Calculated properties

## PaIr2Ga [P63/mmc]
PBEsol, quasi-harmonic to first order, at constant pressure, with the electrons' part, if any results
molar heat capacity Cp at 300 K using the PBEsol functional: 100.4 J/(mol K)

## CrB-type HfAl
PBEsol, quasi-harmonic to first order, at constant pressure, with the electrons' part, if any results
molar heat capacity Cp at 300 K using the PBEsol functional: 47.0 J/(mol K)

## YCuSi [P63/mmc]
PBEsol, quasi-harmonic to first order, at constant pressure results
molar heat capacity Cp at 300 K using the PBEsol functional: 70.8 J/(mol K)

## Sr2La2Sb3 [Fdd2]
PBEsol, quasi-harmonic to first order, at constant pressure, with the electrons' part, if any results
molar heat capacity Cp at 300 K using the PBEsol functional: 177.8 J/(mol K)

## Gd3B2N3 [Cmmm]
PBEsol, quasi-harmonic to first order, at constant pressure, with the electrons' part, if any results
molar heat capacity Cp at 300 K using the PBEsol functional: 155.2 J/(mol K)

## HoZn2 [Imma]
PBEsol, quasi-harmonic to first order, at constant pressure results
molar heat capacity Cp at 300 K using the PBEsol functional: 75.3 J/(mol K)

## MgVFe4Si2 [P4/mmm]
PBEsol, quasi-harmonic to first order, at constant pressure, with the electrons' part, if any results
molar heat capacity Cp at 300 K using the PBEsol functional: 176.8 J/(mol K)

## KSbB2O6 [Cc]
PBEsol, quasi-harmonic to first order, at constant pressure, with the electrons' part, if any results
molar heat capacity Cp at 300 K using the PBEsol functional: 164 J/(mol K)

## Li2B4O7 (LB4) [I41cd]
PBEsol, quasi-harmonic to first order, at constant pressure, with the electrons' part, if any results
molar heat capacity Cp at 300 K using the PBEsol functional: 176 J/(mol K)
experimental value: heat capacity = 182.29 J/(mol K) (298.15 K)

## B1 thulium monoantimonide (TmSb)
PBEsol, quasi-harmonic to first order, at constant pressure results
molar heat capacity Cp at 300 K using the PBEsol functional: 49.4 J/(mol K)

## LaTbC4 [C2/m]
PBEsol, quasi-harmonic to first order, at constant pressure results
molar heat capacity Cp at 300 K using the PBEsol functional: 118.2 J/(mol K)

## CaLaRu4Si4 [P4/mmm]
PBEsol, quasi-harmonic to first order, at constant pressure, with the electrons' part, if any results
molar heat capacity Cp at 300 K using the PBEsol functional: 226 J/(mol K)

## Ca3Au3SnAs2 [P-62m]
PBEsol, quasi-harmonic to first order, at constant pressure results
molar heat capacity Cp at 300 K using the PBEsol functional: 226.8 J/(mol K)

## D023 hafnium trialuminide (HfAl3)
PBEsol, quasi-harmonic to first order, at constant pressure results
molar heat capacity Cp at 300 K using the PBEsol functional: 92.0 J/(mol K)

## Ni5Ga3 [Cmmm]
PBEsol, quasi-harmonic to first order, at constant pressure, with the electrons' part, if any results
molar heat capacity Cp at 300 K using the PBEsol functional: 192.8 J/(mol K)

## Mg3Rh5 [Im-3m]
PBEsol, quasi-harmonic to first order, at constant pressure, with the electrons' part, if any results
molar heat capacity Cp at 300 K using the PBEsol functional: 193.6 J/(mol K)